| formula | symmetry | case | theory | theoretical energy gap [eV] | measured |
|---|---|---|---|---|---|
| C | No. 227 | at 8 GPa | GW (G0W0@PBE) | 5.54 | C (diamond, Fd-3m) at ambient pressure: band gap = 5.5 eV (300 K) |
| antiperovskite Ca₃NSb | - | - | HSE03 | 0.93 | - |